DFT results

formula & space group & theory & remark & result \\
\hline
La3AgO6 & #10 & r2SCAN + SOC & The undoped crystal's own electrons and holes change the coefficient by 10 μV/K or more up to 10¹⁸ per cm³ at 900 K, and the second set's often at heavier doping and lower temperature too. Those values hang on the gap, and on giving electrons and holes the same relaxation time. r2SCAN usually makes a gap too narrow. HSE06 gives these bands a gap of 2.47 eV & undoped Seebeck coefficient (900 K) -410 μV/K \\
CuInP2Se6 & P-31c & r2SCAN + SOC & The undoped crystal's own electrons and holes change the coefficient by 10 μV/K or more up to 10¹⁹ per cm³ at 600 K and up to 10²⁰ at 900 K, and the second set's often at heavier doping and lower temperature too. Those values, of which some even have their sign reversed, hang on the gap, and on giving electrons and holes the same relaxation time. r2SCAN usually makes a gap too narrow & undoped Seebeck coefficient (300 K) -763 μV/K; undoped Seebeck coefficient (600 K) -396 μV/K; undoped Seebeck coefficient (900 K) -296 μV/K \\